Computed values

With r2SCAN, we obtain for gadolinium gold oxide (Gd₂Au₄O₉) (space group P4₂/mnm) a calculated band-gap energy of 1.20 eV.
Calculations on intermetallic Rh₅Co (space group P4/mmm) (P = 1.5 GPa) with PBEsol yield a mean atomic volume of 13.0 A^3/atom.
Calculations on Pu (space group P2₁/m) with r2SCAN yield a formation enthalpy of -0.04 eV/atom.
With r2SCAN, we obtain for intermetallic WRu₃ (space group Pmm2) a λep of 0.702 and an electron mean free path λ (300 K) of 5.149 nm.
Calculations on AgCuBi (space group C2/m) with HSE06 yield a lowest zone-center optical phonon frequency (negative if imaginary) of 41.49 cm-1.
With r²SCAN shifted to the HSE06 gap, we obtain for potassium lead oxide (K₂PbO₃) (space group Pnma) a long-wavelength index of refraction of 1.88, an ion-clamped dielectric constant of 3.53, a RI at 589 nm of 1.97, a Δn(λ → ∞) of 0.084, a birefringence at 589 nm of 0.113 and an energy at which direct absorption first reaches 1 per micrometre of 2.80 eV.
Calculations on intermetallic Y₅Ir₃ (space group P6₃/mcm) with MVS yield a N(E) within ~0.4 eV of EF of 0.693 states/eV per atom.
With r2SCAN, we obtain for intermetallic MnPt₄CuGa₂ (space group P4/mmm) a DOS(EF) of 0.31 per eV per atom.
Calculations on intermetallic Mg₂Rh₃Zn (space group Cmmm) with r2SCAN yield a formation enthalpy of -0.46 eV/atom.
With r²SCAN+U, we obtain for NiTi₃Sb₂(PO₄)₆ (space group R3) a total magnetic moment per atom of 0.11 Bohr magnetons per atom.
With B3LYP+SOC, we obtain for RbAlPH (space group P6₃mc) (remark: without LO-TO splitting) a highest Γ-point phonon frequency of 1680 cm-1.
With r2SCAN, we obtain for brannerite-type MgV₂O₆ a dω/dP of the highest-frequency phonon of -11.4 cm-1/GPa, a mode Grüneisen parameter γ of the highest optical phonon of -0.39 and a bulk modulus B of 33 GPa.
Calculations on beryllium cadmium selenide (BeCdSe₂) (space group Pmc2₁) with r2SCAN yield a calculated largest eigenvalue gap in the neighborhood of the Fermi level of 2.062 eV and a calculated E_gap (HOMO-LUMO) of 2.062 eV.
In the lab, SrSeO4 (P21/c) shows a density of 4.23 g/cm³ (monoclinic). Calculations on monazite-type SrSeO₄ with HSE06+D3 yield a calculated smallest direct band-gap energy Eg,dir of 6.20 eV, a mass density of 4.49 g/cm³ and an energy relative to competing phases of -135 meV/atom.
With PBEsol, we obtain for tin germanide (SnGe₁₃) (space group I4̄m2) a lowest zone-center optical phonon frequency (negative if imaginary) of 42.56 cm-1, an isotropic average of the lattice thermal conductivity tensor at room temperature of 23.60 W m-1 K-1, a lattice thermal conductivity perpendicular to the c axis at room temperature of 27.30 W m-1 K-1 and an average κL at room temperature (isotopically pure) of 25.56 W m-1 K-1.
With r²SCAN+U+rVV10, we obtain for Co(H2PO4)2·2H2O (space group P21/c) (remark: without LO-TO splitting) a highest Γ-point phonon frequency of 3371 cm-1.
Calculations on MgMoN2 (space group P63/mmc) (+1.5% biaxial strain in the (10-10) plane) with PBEsol yield a lowest zone-center optical phonon frequency (negative if imaginary) of 112.7 cm-1, an average high-frequency dielectric constant of 11.57 and a long-wavelength refractive index n∞ averaged over polarisation directions of 3.401.
Calculations on intermetallic Sc₃Au₂Al (space group P4/mmm) with r2SCAN yield an imaginary part of the dielectric constant due to interband transitions at 0.5 eV of 50, an imaginary part of the dielectric constant due to interband transitions at 0.75 eV of 34, an imaginary part of the dielectric constant due to interband transitions at 1 eV of 26, an imaginary part of the dielectric constant due to interband transitions at 1.25 eV of 22, an imaginary part of the dielectric constant due to interband transitions at 1.5 eV of 20 and an imaginary part of the dielectric constant due to interband transitions at 2 eV of 15.
Calculations on barium platinum zinc arsenide (Ba₂Pt₄ZnAs₃) (space group P4̄m2) with r2SCAN yield a wavelength of the dip in reflectivity of 440 nm and a R at the reflectance dip of 34 %.
Calculations on potassium chromium oxide (KCr₂O₄) (space group P2/m) with r²SCAN+U yield a calculated band-gap energy of 0.00 eV.
Calculations on the (110) surface plane of intermetallic Sc₄PdAg₃ (space group P4/mmm) (terminated by Sc₄PdAg₃ over Sc₄PdAg₃) with r2SCAN yield an E_vac − EF of 3.59 eV.
Calculations on CaMoN3 (space group C2/m) with r²SCAN + spin-orbit coupling (remark: The undoped crystal's own electrons and holes change the coefficient by 10 μV/K or more up to 10¹⁹ per cm³ at 900 K, and the second set's often at heavier doping and lower temperature too. Those values hang on the gap, and on giving electrons and holes the same relaxation time. r2SCAN usually makes a gap too narrow. HSE06 gives these bands a gap of 1.73 eV) yield an intrinsic Seebeck coefficient along the direction of highest electrical conductivity at 600 K of 221 uV/K, an intrinsic Seebeck coefficient along the direction of highest electrical conductivity at 900 K of 93 uV/K, a 600 K undoped thermopower along the axis of second-highest σ of 33 uV/K, a 900 K undoped thermopower along the axis of second-highest σ of 96 uV/K, an intrinsic Seebeck coefficient along the least conductive principal axis at 600 K of -517 uV/K and an intrinsic Seebeck coefficient along the least conductive principal axis at 900 K of -292 uV/K.
With N12, we obtain for intermetallic YScAl₆ (space group P4/mmm) a mean atomic volume of 18.3 A^3/atom.
With r2SCAN, we obtain for Sr₂Pd₄GeP₃ (space group P4̄m2) an EFG tensor eigenvalue Vzz for Sr of 1.47 ×10²¹ V/m², an asymmetry parameter of the electric field gradient at Sr of 1, a magnitude of CQ(Sr) of 10.8 MHz, a max. NQR freq. (Sr) of 1.65 MHz, an EFG tensor eigenvalue Vzz for Ge of -13.6 ×10²¹ V/m² and an asymmetry parameter of the electric field gradient at Ge of 0.00.